Calculated properties

[the study of adsorption in HSE06+D4 (starting from r2SCAN's structures)] As₂Pd₈Sb(51-1) in C2/m: ΔE_H* (HSE06+D4) = -0.59 eV, ΔE_S* (HSE06+D4) = -1.78 eV, HSE06-D4 adsorption energy of H relative to that of S = 1.19 eV